## tetragonal In<sub>5</sub>P<sub>4</sub>As [I-4m2]
PET-OMAD-S+D3(BJ) (machine-learned potential) results
E<sub>f</sub>: -0.15 eV atom⁻¹

## tetragonal Cu<sub>2</sub>Co<sub>8</sub>WTa [P-4m2], 1/1 SL
MS2 results
D(E) averaged from about 0.4 eV below to about 0.4 eV above E<sub>F</sub>: 1.247 states/eV per atom

## orthorhombic La<sub>7</sub>C<sub>2</sub>Bi<sub>3</sub> [Cmmm]
r2SCAN+rVV10 results
partial DOS of La 5d states at E<sub>F</sub> per eV and La atom: 0.77
partial DOS of La 4f states at E<sub>F</sub> per eV and La atom: 0.10
partial DOS of C 2p states at E<sub>F</sub> per eV and C atom: 0.15
partial DOS of Bi 6s states at E<sub>F</sub> per eV and Bi atom: 0.009
partial DOS of Bi 6p states at E<sub>F</sub> per eV and Bi atom: 0.13

## Ga–O glass (40 at.% Ga and 60 at.% O), Cl<sub>i</sub>, average over sites, Fermi level at the valence band maximum, referenced to the Cl<sub>2</sub> molecule
DFT-HSE06 results
remark: this method failed its lab check; a learned potential made the glass
formation energy for q = +1: 0.12 eV
formation energy for q = 0: 2.14 eV
formation energy for q = -1: 3.41 eV

## triclinic GaAl<sub>3</sub>Ca<sub>6</sub>As<sub>8</sub> [P1]
DFT-HSE06 results
remark: doubtful: it includes the strain energy of another functional's geometry
mixing energy relative to Ca<sub>3</sub>Al<sub>2</sub>As<sub>4</sub> and Ca<sub>3</sub>Ga<sub>2</sub>As<sub>4</sub> in the C2/c structure: 0.017 meV atom⁻¹

## hexagonal SnEuSi<sub>3</sub>O<sub>9</sub> [P-6c2], 151Eu Mössbauer resonance
DFT-r2SCAN results
Eu IS vs. EuF<sub>3</sub>: -15.2 mm/s
quadrupole coupling eQV_zz at the Eu site: 21.44 mm/s
V<sub>zz</sub>(Eu): 17.1 ×10²¹ V/m²
EFG asymmetry parameter η at the Eu site: 0.00

## monoclinic Ag<sub>2</sub>Ca<sub>3</sub>Sr<sub>2</sub> [C2/m]
DFT-r2SCAN results
elastic constant C<sub>44</sub>: 16.2 GPa
elastic constant C<sub>55</sub>: 8.1 GPa
elastic constant C<sub>66</sub>: 12.7 GPa
elastic constant C<sub>15</sub>: -0.2 GPa
elastic constant C<sub>25</sub>: -1.0 GPa
elastic constant C<sub>35</sub>: 2.9 GPa

## tetragonal NiBa<sub>2</sub>N<sub>2</sub> [I4/mmm], temp. 300 K
DFT-r2SCAN results
force from third-order IFCs as % of that from second-order IFCs at classical thermal displacements: 21
percentage of the inverse lifetime of heat-carrying phonons due to four-phonon collisions: 9
coherences' conductivity κ<sub>C</sub> as a percentage of total lattice thermal conductivity: 3

## cubic Laves phase Fe<sub>2</sub>Y
DFT-r2SCAN results
V/N: 16.6 Å³ per atom

## tetragonal Ga<sub>4</sub>Cu<sub>3</sub>MgSr<sub>2</sub> [P-4m2]
DFT-r2SCAN results
absorption cross section per particle volume (C<sub>abs</sub>/V) for a small sphere immersed in water, 400 to 700 nm: 30 μm²/μm³
absorption cross section per particle volume (C<sub>abs</sub>/V) for a small sphere immersed in water, 700 to 1350 nm: 4.0 μm²/μm³

## cubic potassium zinc fluoride, (110) biaxial strain, ε = +1.2%
HSE06@PBE results
calculated E<sub>gap</sub>: 6.21 eV

## ScZr2Ge2 [P4/mbm]
DFT-r2SCAN results
imaginary part of the interband dielectric function at 3 eV: 13
imaginary part of the interband dielectric function at 5 eV: 11

## trigonal Mg<sub>2</sub>SrS<sub>3</sub> [P-3m1], temp. 600 K
DFT-r2SCAN results
force from third-order IFCs as % of that from second-order IFCs at classical thermal displacements: 26
percentage of the inverse lifetime of heat-carrying phonons due to four-phonon collisions: 19
coherences' conductivity κ<sub>C</sub> as a percentage of total lattice thermal conductivity: 18

## rhombohedral CrZr<sub>3</sub>Se<sub>6</sub> [R-3]
N12 results
D(E) averaged from about 0.2 eV below to about 0.2 eV above E<sub>F</sub>: 0.457 states/eV per atom
spin polarization near the Fermi level: 4.51 %
max. atomic spin moment m<sub>s</sub>: 2.286 Bohr magnetons

## LaPdAg2 [Cmcm]
DFT-r2SCAN results
DOS at the Fermi level: 0.39 per eV per atom

## trigonal Bi<sub>2</sub>CaSr<sub>2</sub> [P-3m1]
r2SCAN+rVV10 results
mean Sr Bader volume: 23.1 Å3
mean Ca Bader volume: 18.0 Å3
mean Bi Bader volume: 63.3 Å3

## hexagonal CoSn (0001) on a hexagonal BN (0001) substrate
r2SCAN+rVV10 results
remark: this method failed a lab check: work of separation
work of separation per unit area: 0.41 J m-2

## triclinic C<sub>7</sub>H<sub>7</sub>NO<sub>5</sub>S [P-1]
r2SCAN+rVV10 results
hull distance: 394 meV atom⁻¹
cohesion energy: 4.72 eV atom⁻¹
ρ: 1.73 g/cm3

## tetragonal Sc<sub>2</sub>SrBa<sub>2</sub>O<sub>6</sub> [I4/mmm], electrons as charge carriers
HSE06 + SOC results
thermoelectric power (TEP) at 300 K with doping of 1e+18 per cubic centimetre: -560 μV/K
thermoelectric power (TEP) at 300 K with doping of 1e+19 per cubic centimetre: -362 μV/K
thermoelectric power (TEP) at 300 K with doping of 1e+20 per cubic centimetre: -165 μV/K
thermoelectric power (TEP) at 300 K with doping of 1e+21 per cubic centimetre: -26 μV/K

## cubic HgNiMg<sub>2</sub> [Fm-3m]
DFT-HSE06 results
calculated E<sub>gap</sub>: 0.00 eV

## triclinic BiPbAsO<sub>5</sub> [P-1]
DFT-r2SCAN results
hole conductivity effective mass (directional harmonic mean): 2.349 m_0
Hill-averaged shear modulus G<sub>H</sub>: 23.01 GPa
aggregate Young's modulus Y (VRH): 56.37 GPa
Poisson's ratio (Voigt–Reuss–Hill average): 0.225
speed of sound (longitudinal, polycrystalline): 2.971 km s⁻¹

## CsLiCuBr4 [P-1]
r2SCAN+rVV10 results
E<sub>f</sub>: -1.25 eV atom⁻¹

## YCu4Si2 [Cmmm]
DFT-r2SCAN results
rigidity modulus: 68 GPa
modulus of elasticity in tension: 173 GPa

## monoclinic CmSbBr<sub>6</sub> [C2]
DFT-HSE06 results
calculated minimum direct band gap: 3.82 eV
calculated electronic band gap E<sub>g</sub> with SOC included: 3.49 eV